Simulation summary

Calculations on a SrNiAl2(11-20) slab [#160] (film thickness 4.2 Å) with PBEsol+DMFT yield a Sommerfeld coefficient of 8.372 mJ/(mol K²). Calculations on ZnBeTe2 [#31] with r²SCAN+rVV10 yield a C_v(50 K) of 32.4 J/(mol K), a C_v(100 K) of 58.8 J/(mol K), a C_v(200 K) of 81.2 J/(mol K), a C_v(298 K) of 89.6 J/(mol K), a C_v(600 K) of 96.8 J/(mol K) and a C_v(1000 K) of 98.8 J/(mol K). Calculations on CdSnSbAs [Cc] with r²SCAN+rVV10 yield an E_hull of 10 meV per atom, a cohesive energy of the solid of 2.77 eV atom⁻¹, an electronic density of states at the Fermi level N(E_F) of 0.003 per eV per atom, an unrenormalised electronic heat capacity coefficient of 0.024 mJ/(mol K²), a mass per unit volume of 5.72 g/cc and a SOC-corrected formation energy of -0.107 eV atom⁻¹. With PBEsol+DMFT, we obtain for HfZrIr2Co2Tl2 [P-4m2] a Sommerfeld coefficient of 56.648 mJ/(mol K²). Calculations on La3InAl [#63] with r²SCAN yield an E_hull of 92 meV per atom, a cohesive energy of the solid of 3.95 eV atom⁻¹, an electronic density of states at the Fermi level N(E_F) of 0.57 per eV per atom, an unrenormalised electronic heat capacity coefficient of 6.75 mJ/(mol K²) and a mass per unit volume of 5.90 g/cc. With r²SCAN, we obtain for Y2Ni3Ga4Al [#115] an E_hull of 84 meV per atom, a cohesive energy of the solid of 4.33 eV atom⁻¹, an electronic density of states at the Fermi level N(E_F) of 0.53 per eV per atom, an unrenormalised electronic heat capacity coefficient of 12.6 mJ/(mol K²) and a mass per unit volume of 6.61 g/cc. Calculations on NbCoSi [#129] with r²SCAN yield an E_hull of 45 meV per atom, a cohesive energy of the solid of 5.92 eV atom⁻¹, an electronic density of states at the Fermi level N(E_F) of 0.42 per eV per atom, an unrenormalised electronic heat capacity coefficient of 2.94 mJ/(mol K²) and a mass per unit volume of 7.46 g/cc. With PBEsol+DMFT, we obtain for perovskite YRuO3 a Sommerfeld coefficient of 48.180 mJ/(mol K²). With r²SCAN+rVV10, we obtain for glassy (SiO2)0.817(B2O3)0.183 (remark: a learned potential made the glass) a vibrational entropy at 300 K of 1.65 k_B per atom and a phonon zero-point energy of 112 meV per atom. Calculations on Zr4RuAlC2 [#187] with PBEsol+DMFT yield a Sommerfeld coefficient of 12.184 mJ/(mol K²). Calculations on BaAuSb [#109] with r²SCAN+rVV10 yield an E_hull of 47 meV per atom, a cohesive energy of the solid of 3.96 eV atom⁻¹, an electronic density of states at the Fermi level N(E_F) of 0.03 per eV per atom, an unrenormalised electronic heat capacity coefficient of 0.24 mJ/(mol K²), a mass per unit volume of 8.22 g/cc and a SOC-corrected formation energy of -1.017 eV atom⁻¹. Calculations on VRu5Ga4 [P4/mmm] with r²SCAN yield an E_hull of 33 meV per atom, a cohesive energy of the solid of 5.15 eV atom⁻¹, an electronic density of states at the Fermi level N(E_F) of 0.58 per eV per atom, an unrenormalised electronic heat capacity coefficient of 13.8 mJ/(mol K²) and a mass per unit volume of 10.31 g/cc. With r²SCAN, we obtain for LiAlSi4O10 [P2/c] a C_v(50 K) of 35 J/(mol K), a C_v(100 K) of 86 J/(mol K), a C_v(200 K) of 181 J/(mol K), a C_v(298 K) of 243 J/(mol K), a C_v(600 K) of 336 J/(mol K) and a C_v(1000 K) of 373 J/(mol K). In the lab, LiAlSi4O10 (petalite) shows a heat capacity of 62 cal/(mol K) (298 K). Calculations on ZrCrP [#129] with r²SCAN yield an E_hull of 33 meV per atom, a cohesive energy of the solid of 5.19 eV atom⁻¹, an electronic density of states at the Fermi level N(E_F) of 0.47 per eV per atom, an unrenormalised electronic heat capacity coefficient of 3.30 mJ/(mol K²) and a mass per unit volume of 6.25 g/cc. Calculations on Cu2Al3 with antimony occupying 2 out of 12 aluminum sites with r²SCAN (remark: it fails the test of stability) yield a volume change on formation from the elements of 0.895 %, a formation enthalpy of -0.0528 eV/atom and an energy relative to the lowest-energy decomposition products of 0.20 eV/atom. Calculations on Hf2TiNi2Pd2As4 [#6] with r²SCAN yield an E_hull of 40 meV per atom, a cohesive energy of the solid of 4.99 eV atom⁻¹, an electronic density of states at the Fermi level N(E_F) of 0.10 per eV per atom, an unrenormalised electronic heat capacity coefficient of 2.5 mJ/(mol K²), a mass per unit volume of 9.52 g/cc and a SOC-corrected formation energy of -0.770 eV atom⁻¹. With PBEsol+DMFT, we obtain for Heusler ScNi2Ga a Sommerfeld coefficient of 6.672 mJ/(mol K²). With PBEsol+DMFT, we obtain for palladium disulfide (PdS2) [#58] ((100) biaxial strain, ε = +2.4%) a Sommerfeld coefficient of 4.551 mJ/(mol K²). With r²SCAN+rVV10, we obtain for CoTaSe4 [Pmn21] an E_hull of 0.0 meV per atom, a cohesive energy of the solid of 4.69 eV atom⁻¹, an electronic density of states at the Fermi level N(E_F) of 0.12 per eV per atom, an unrenormalised electronic heat capacity coefficient of 1.68 mJ/(mol K²), a mass per unit volume of 7.36 g/cc and a SOC-corrected formation energy of -0.669 eV atom⁻¹. Calculations on VW2 [#139] (+3% shear, axes [001] and [110]) with PBEsol+DMFT yield a Sommerfeld coefficient of 3.429 mJ/(mol K²). Calculations on Ti2Se [#194] with PBEsol+DMFT yield a Sommerfeld coefficient of 5.283 mJ/(mol K²). Calculations on La3In2Ge [#164] with r²SCAN yield an E_hull of 107 meV per atom, a cohesive energy of the solid of 4.09 eV atom⁻¹, an electronic density of states at the Fermi level N(E_F) of 0.46 per eV per atom, an unrenormalised electronic heat capacity coefficient of 6.48 mJ/(mol K²) and a mass per unit volume of 6.81 g/cc. With r²SCAN+rVV10, we obtain for Ag5Bi2Br12 [P-1] an E_hull of 25 meV per atom, a cohesive energy of the solid of 2.60 eV atom⁻¹, an electronic density of states at the Fermi level N(E_F) of 0.23 per eV per atom, an unrenormalised electronic heat capacity coefficient of 10.3 mJ/(mol K²), a mass per unit volume of 5.78 g/cc and a SOC-corrected formation energy of -0.519 eV atom⁻¹. Calculations on a Sc3FeGa3Sn2(10-10) slab [#189] (film thickness 6.0 Å) with PBEsol+DMFT yield a Sommerfeld coefficient of 13.068 mJ/(mol K²). With r²SCAN, we obtain for BaMg2Pb2 [#129] an E_hull of 0.0 meV per atom, a cohesive energy of the solid of 2.73 eV atom⁻¹, an electronic density of states at the Fermi level N(E_F) of 0.24 per eV per atom, an unrenormalised electronic heat capacity coefficient of 2.85 mJ/(mol K²), a mass per unit volume of 6.52 g/cc and a SOC-corrected formation energy of -0.531 eV atom⁻¹. Experiment gives it a density of 6.5 g/cm³ (CaBe2Ge2 type, measured density). Calculations on Sc3Ag2Ir [#164] with PET-OMAD-S (machine-learned potential) yield an α_V/3 (300 K) of 12.35 10⁻⁶/K, a Grüneisen γ(300 K) of 1.903, an isobaric heat capacity at room temperature of 145.62 J/(mol K) and an entropy at 298.15 K of 228.42 J/(mol K). With r²SCAN, we obtain for HfTiZn2 [#123] an E_hull of 34 meV per atom, a cohesive energy of the solid of 3.72 eV atom⁻¹, an electronic density of states at the Fermi level N(E_F) of 0.42 per eV per atom, an unrenormalised electronic heat capacity coefficient of 4.00 mJ/(mol K²), a mass per unit volume of 8.89 g/cc and a SOC-corrected formation energy of -0.221 eV atom⁻¹. Calculations on TiCoCuGa [F-43m] with r²SCAN yield an E_hull of 61 meV per atom, a cohesive energy of the solid of 4.37 eV atom⁻¹, an electronic density of states at the Fermi level N(E_F) of 0.39 per eV per atom, an unrenormalised electronic heat capacity coefficient of 3.68 mJ/(mol K²) and a mass per unit volume of 7.73 g/cc. With PBEsol+DMFT, we obtain for HfNb4 [#12] a Sommerfeld coefficient of 19.215 mJ/(mol K²). Calculations on Hf3TiAl2C2 [P3m1] with PBEsol+DMFT yield a Sommerfeld coefficient of 5.832 mJ/(mol K²). Calculations on Mg2Co5PtB2 [#127] with r²SCAN yield an E_hull of 229 meV per atom, a cohesive energy of the solid of 4.62 eV atom⁻¹, an electronic density of states at the Fermi level N(E_F) of 0.49 per eV per atom, an unrenormalised electronic heat capacity coefficient of 11.6 mJ/(mol K²), a mass per unit volume of 8.28 g/cc and a SOC-corrected formation energy of -0.109 eV atom⁻¹. With r²SCAN+rVV10, we obtain for CsCe2Te6 [Amm2] an E_hull of 48 meV per atom, a cohesive energy of the solid of 3.95 eV atom⁻¹, an electronic density of states at the Fermi level N(E_F) of 0.66 per eV per atom, an unrenormalised electronic heat capacity coefficient of 13.95 mJ/(mol K²), a mass per unit volume of 5.79 g/cc and a SOC-corrected formation energy of -1.236 eV atom⁻¹.